* CoNiSi₄ (space group R3̄m): DFT (r2SCAN) volume of the unit cell (hexagonal axes) 227.4 Å³, number of formula units Z 3
* Ca₂Pd₂Sn (space group Immm): vdW-DF-cx volume of the unit cell (10 atoms) 224.4 Å³
* TiVF₆ (space group Fm3̄m): DFT (r2SCAN) unit cell volume 471.7 Å³, number of formula units Z 4
* InPdAu6 (space group I4/mmm): hybrid DFT (HSE06) conventional cell volume 281.2 Å³, number of atoms in the cell 16, volume per atom 17.57 Å³